First-principles data

Task: estimate the r2SCAN result for the 4H-SiC/a-Zr0.8Ga0.2O1.9 interface (remark: a learned potential made the glass).
Answer: gate dielectric density 5.136 g/cm3 and high-frequency dielectric constant of the insulator 4.244

Q: What does r2SCAN give for amorphous Y0.6Al0.4O0.91N0.39 on Si (remark: a learned potential made the glass; this method failed its lab check)?
A: The gate dielectric density is 4.346 g/cm3 and the high-frequency dielectric constant of the insulator is 4.072.

Q: What does r2SCAN give for the 4H-SiC/a-Hf0.9Y0.1O1.95 interface (remark: a learned potential made the glass)?
A: The gate dielectric density is 8.477 g/cm3 and the high-frequency dielectric constant of the insulator is 4.051.

Q: What does r2SCAN give for amorphous La0.5Sc0.5O0.91N0.39 on GaN (remark: a learned potential made the glass)?
A: The gate dielectric density is 4.965 g/cm3 and the high-frequency dielectric constant of the insulator is 4.933.

Q: What does r2SCAN give for amorphous Ta0.6Nb0.4O2.5 on 4H-SiC (remark: a learned potential made the glass)?
A: The gate dielectric density is 5.478 g/cm3 and the high-frequency dielectric constant of the insulator is 3.893.